Calculated properties

[vdW-DF2] monoclinic SrPbBr4 (space group C2/m): volume of the conventional unit cell (Z = 2) = 468.0 Å³
[HSE12s] Rb4H4TeSSe2 (space group Cm): volume of the conventional unit cell (24 atoms) = 739.3 Å³, volume per atom = 30.81 Å³
[r2SCAN] monoclinic InGaAl4N6 (space group Cm): volume of the conventional unit cell = 272.2 Å³, number of formula units Z = 2
[r2SCAN] rhombohedral Na4CdAs2 (space group R-3m): volume of the conventional unit cell (hexagonal axes) = 593.8 Å³, number of atoms in the cell = 21
[r2SCAN+U+rVV10] KV3Si6O17 (space group C2/m): volume of the conventional unit cell = 1310 Å³, number of atoms in the cell = 108
[HSE06] monoclinic Pb6Se3STe2 (space group C2): volume of the conventional unit cell = 735.6 Å³, number of atoms in the cell = 24, volume per atom = 30.65 Å³
[r2SCAN] cubic MgCd (space group Pm-3m): volume of the conventional unit cell = 41.90 Å³, number of formula units Z = 1
[PBE] orthorhombic LaVRhSn4 (space group Pnma): volume of the conventional unit cell (28 atoms) = 644.8 Å³
[r2SCAN+rVV10] orthorhombic RbPbI3 (space group Pnma): volume of the conventional unit cell = 852.0 Å³, number of formula units Z = 4, volume per atom = 42.60 Å³
[WC] hexagonal BaPt (space group P63/mmc): volume of the conventional unit cell (4 atoms) = 117.6 Å³
[r2SCAN] SrIrCuAl5 (space group Imm2): volume of the conventional unit cell = 293.8 Å³, number of formula units Z = 2, volume per atom = 18.36 Å³
[PBE+D3(BJ)] monoclinic BiSbTe3 (space group P21/m): volume of the conventional unit cell = 326.5 Å³, number of atoms in the cell = 10, volume per atom = 32.65 Å³
[r2SCAN] rhombohedral PbCoF8 (space group R-3): volume of the conventional unit cell (hexagonal axes) = 350.1 Å³, number of atoms in the cell = 30
[r2SCAN+rVV10] Tl2In3Br8 (space group C2/m): volume of the conventional unit cell = 838.0 Å³, number of atoms in the cell = 26
[PBEsol] CaIrRh (space group Imma): volume of the conventional unit cell (12 atoms) = 208.2 Å³
[HSE06] MnRu2Sb (space group Fm-3m): volume of the conventional unit cell = 238.4 Å³, number of atoms in the cell = 16